Simulation summary

We ran PBEsol on orthorhombic ordered K0.5Rb1.5BrClF2 in Amm2, No. 38 and found that its volume of the unit cell (24 atoms) is 592.4 Å³.

When rhombohedral LiNa5O6 in R32, No. 155 is calculated with OFR2, the cell volume V (hexagonal axes) is 428.1 Å³, the number of atoms in the cell is 36 and the volume per atom is 11.89 Å³.

When rhombohedral Au4CaAs2 in R-3m, No. 166 is calculated with PET-MAD-S 1.6 (machine-learned potential), the cell volume (hexagonal axes, Z = 3) is 421.5 Å³.

When cubic TiRu2Nb in Fm-3m, No. 225 is calculated with HSE06, the conventional cell volume is 238.3 Å³ and the number of formula units Z is 4.

We ran HSEsol on orthorhombic Al5Co6Ti in Cmmm, No. 65 and found that its cell volume is 266.5 Å³ and its number of formula units Z is 2.

When monoclinic Ga3Ca2Si in Cm, No. 8 is calculated with LDA, the unit cell volume is 233.9 Å³ and the number of atoms in the cell is 12.

We ran PBE+D3(BJ) on trigonal ordered Ga0.5Al0.5P in P3m1, No. 156 and found that its volume of the unit cell (4 atoms) is 80.90 Å³.

When hexagonal InBiS2 in P63/mcm, No. 193 is calculated with PBEsol, the cell volume is 619.9 Å³ and the number of formula units Z is 6.

We ran PBEsol on tetragonal ZrNdSb in I4/mmm, No. 139 and found that its volume of the conventional unit cell is 310.6 Å³, its number of formula units Z is 4 and its volume per atom is 25.88 Å³.

When ZnCdO2 in P-4m2 is calculated with PBEsol, the volume of the unit cell is 55.58 Å³ and the number of atoms in the cell is 4.

When cristobalite-type germanium dioxide in P41212, No. 92 is calculated with PBE, the cell volume (Z = 4) is 189.5 Å³ and the volume per atom is 15.79 Å³.

We ran r2SCANh on orthorhombic CaMgSi (calcium magnesium silicide) in Pnma, No. 62 and found that its volume of the conventional unit cell (12 atoms) is 273.5 Å³.

We ran PBE+U on cubic WAl6Ca4O16 in I-43m, No. 217 and found that its unit-cell volume is 845.1 Å³ and its number of atoms in the cell is 54.

We ran LDA on zinc-blende indium phosphide in F-43m, No. 216 and found that its cell volume V (8 atoms) is 199.2 Å³.

We ran r2SCAN+rVV10 on cubic Bi3Rh in Im-3, No. 204 and found that its unit cell volume is 899.8 Å³ and its number of formula units Z is 8.

We ran r2SCAN on rhombohedral ZnS (zinc sulfide) in R3m, No. 160 and found that its cell volume V (hexagonal axes) is 1879 Å³ and its number of formula units Z is 48.